{"compound": "La2Ag3Zn", "space_group": "Cm", "method": "r2SCAN meta-GGA", "unit-cell volume (12 atoms) [Å³]": 286.1}
{"compound": "LaPdP", "space_group": "I4_1md", "method": "r2SCAN meta-GGA", "volume of the conventional unit cell (12 atoms) [Å³]": 255.3}
{"compound": "rock-salt GeS", "space_group": "Fm-3m", "method": "rSCAN", "volume of the unit cell [Å³]": 155.8, "number of formula units Z": 4}
{"compound": "In2Ga3As5", "space_group": "R3m", "method": "GFN1-xTB (tight binding)", "volume of the conventional unit cell (hexagonal axes) [Å³]": 745.2, "number of formula units Z": 3}
{"compound": "Bi2P2Te4I3Br", "space_group": "Cm", "method": "DFT-LDA", "cell volume V (24 atoms) [Å³]": 769.1}
{"compound": "Cu5Al", "space_group": "P-62m", "method": "r2SCAN meta-GGA", "unit cell volume (6 atoms) [Å³]": 71.04}
{"compound": "CsCu2OsCl8", "space_group": "C2/m", "method": "r2SCAN+rVV10", "unit-cell volume (Z = 2) [Å³]": 620.9}
{"compound": "Sr2CoWO6 (strontium cobalt tungstate)", "space_group": "Fm-3m", "method": "PET-OMat-S (machine-learned potential)", "unit-cell volume [Å³]": 517.9, "number of formula units Z": 4}
{"compound": "Zn3CuO4", "space_group": "P-43m", "method": "r2SCAN meta-GGA", "cell volume V (Z = 1) [Å³]": 93.74, "volume per atom [Å³]": 11.72}
{"compound": "Ca3CdTe4O16", "space_group": "P2", "method": "r2SCAN meta-GGA", "conventional cell volume (Z = 1) [Å³]": 328.3}
{"compound": "LiRbNa2S2", "space_group": "P4mm", "method": "SOGGA11", "unit cell volume (6 atoms) [Å³]": 179.1}
{"compound": "HfWC2", "space_group": "R-3m", "method": "AM05", "unit cell volume (hexagonal axes, Z = 3) [Å³]": 132.1, "volume per atom [Å³]": 11.00}